DFT results

Q: What does DFT (r2SCAN) give for monoclinic Ni₇La₃Ge₄ (space group C2/m)?
A: The ħω_p is 2.72 eV, the √⟨v_F²⟩ is 2.85 ×10⁵ m/s, the product of resistivity and mean free path is 20.4 ×10⁻¹⁶ Ω m², the minimum plasma frequency is 2.09 eV, the max. plasma freq. is 3.43 eV and the ρλ along the most favorable axis is 14.0 ×10⁻¹⁶ Ω m².